First-principles data

Os2SnZr (Fm-3m) / PBEsol / conventional cell volume 266.0 Å³ / number of atoms in the cell 16
Ag2S2SnTe2Zn (Ama2) / PBEsol / conventional cell volume (Z = 4) 847.4 Å³
Ge3MoSi3W2 (I4mm) / PET-OMAD-S (machine-learned potential) / conventional cell volume (18 atoms) 253.9 Å³ / volume per atom 14.11 Å³
Al8As4In2P5Sb (Cm) / PBEsol / conventional cell volume (40 atoms) 942.2 Å³